Calculated properties

Crystal & Space group & Case & Theory & Remark & Result \\
\hline
LaIrZnGe2 & #119 & - & r2SCAN & - & permittivity at 633 nm (ε1) 3.4; permittivity at 633 nm (ε2) 19 \\
YScSb & #139 & - & r2SCAN+rVV10 & - & plasma frequency 2.81 eV; rms Fermi velocity 3.03 ×10⁵ m/s; resistivity times mean free path 20.3 ×10⁻¹⁶ Ω m²; lowest plasma frequency 2.19 eV; highest plasma frequency 3.07 eV; resistivity times mean free path along best axis 16.8 ×10⁻¹⁶ Ω m² \\
A15 V3Rh & - & temp. 600 K & r2SCAN & - & frequency below which heat is carried (50%) 137 cm-1; frequency below which heat is carried (90%) 248 cm-1 \\
ZrMoSn2S8 & #12 & -1.2% axial strain in the [100] direction & r2SCAN & - & longest distance from Mo to its first shell of neighbours 2.433 Å; mean transverse strain 0.308 % \\
V2Rh3Ir3 & #6 & - & r2SCAN & - & mean Bader basin volume (V) 8.7 Å³; mean Bader basin volume (Rh) 14.2 Å³; mean Bader basin volume (Ir) 16.2 Å³ \\
CaF2 (110) (fluorite type) with a TiN (001) overlayer & - & - & r2SCAN+rVV10 & this method failed a lab check: a work of adhesion's change between two substrates & work of separation 0.840 J/m²; work of adhesion (at most twice the metal's surface energy) 0.843 J/m²; contact angle 122 degrees \\
Cr2P5O16 & #13 & (100) face, terminated by a half-occupied layer of O over a half-occupied layer of O and O & r2SCAN & - & moment within spheres of topmost atoms (Cr) 2.22 μB \\
orthorhombic tin tungstate & - & - & r2SCAN & - & density 7.36 g/cm³; energy above competing phases 2 meV/atom; cohesive energy 5.79 eV/atom \\
baddeleyite-type titanium dioxide & #14 & C substitutional on O (C_O), Wyck. 4e, frac. coords [0.05, 0.74, 0.54] & DD-RSH-CAM & - & transition level above valence band (0/-2) 2.98 eV; transition level below conduction band (0/-2) 1.48 eV \\
BiNiSe & #198 & - & r2SCAN & - & colour CIELAB (L*) 77; colour CIELAB (a*) 0.00; colour CIELAB (b*) -3; colour CIELAB (C*) 3 \\
K2CuNbS4 & #70 & - & r2SCAN+rVV10 & - & vibrational free energy (50 K) 34 meV/atom; vibrational free energy (100 K) 29 meV/atom; vibrational free energy (200 K) 8 meV/atom; vibrational free energy (298 K) -23 meV/atom; vibrational free energy (600 K) -161 meV/atom; vibrational free energy (1000 K) -403 meV/atom \\
P28S5 & Pc & - & r2SCAN+rVV10 & - & formation energy 0.0 eV per atom \\
YHf3 & #194 & - & r2SCAN & - & calculated band gap with spin-orbit coupling 0.00 eV \\
Au7As & #225 & - & r2SCAN & - & plasma frequency 5.83 eV; rms Fermi velocity 8.56 ×10⁵ m/s; resistivity times mean free path 12.8 ×10⁻¹⁶ Ω m² \\
a-Ta0.54Mg0.37Hf0.09O1.9 & - & - & r2SCAN+rVV10 & a learned potential made the glass & harmonic heat capacity (100 K) 0.142 J/(g K); harmonic heat capacity (150 K) 0.215 J/(g K); harmonic heat capacity (200 K) 0.273 J/(g K); harmonic heat capacity (250 K) 0.317 J/(g K); harmonic heat capacity (300 K) 0.349 J/(g K); harmonic heat capacity (400 K) 0.392 J/(g K) \\
Zn3CdSSe2Te & #1 & +0.8% axial strain in the [001] direction & PET-MAD-S 1.6 (machine-learned potential) & - & volume 25 Å³ per atom \\
cubic ZrO2 (110)/Mg3P2 (110) heterointerface & - & - & r2SCAN+rVV10 with HSE06 band edges & - & valence offset (film less substrate) -2.77 eV; conduction offset (film less substrate) 0.00 eV \\
Tb on CdTe (110) & - & - & r2SCAN with HSE06 band edges & this method failed a lab check: a barrier's change between two contacts on one III–V crystal; this method failed a lab check: a barrier's change between two nitrides or other such compounds on Si or Ge; 4f levels left out & electron barrier -0.13 eV; hole barrier 1.38 eV \\
C2H10As2N2O4 & C2/c & S on O's site, site 8f at 0.2 0.1 0.2 & r2SCAN+rVV10 with HSE06 band edges & further charges may be stable & unpaired electrons (charge +1) 1; unpaired electrons (charge 0) 0.00 \\
BaScPt & #129 & - & r2SCAN+rVV10 & - & calculated band gap 0.0 eV \\
YCrB4 & #55 & (010) face & r2SCAN+rVV10 & - & work function 4.3 eV \\
Li2MoO3(TeO3) & #14 & - & r2SCAN & - & bulk over shear modulus 1.73; longitudinal sound speed 4.61 km/s; transverse sound speed 2.63 km/s; mean sound speed 2.93 km/s; Debye temperature 378 K; minimum lattice thermal conductivity 1.0 W/(m K) \\
K2PdC2 & #164 & conduction electrons & r2SCAN + spin-orbit coupling & - & Seebeck coefficient at 600 K (doping 1e+18 per cm³) -588 μV/K; Seebeck coefficient at 600 K (doping 1e+19 per cm³) -391 μV/K; Seebeck coefficient at 600 K (doping 1e+20 per cm³) -202 μV/K; Seebeck coefficient at 600 K (doping 1e+21 per cm³) -65 μV/K \\
Lu2VO5 & #12 & - & r2SCAN+U & - & largest atomic moment 0.76 μB; magnetisation 0.00 T; lead of parallel spins over the best other order -36 meV per magnetic atom \\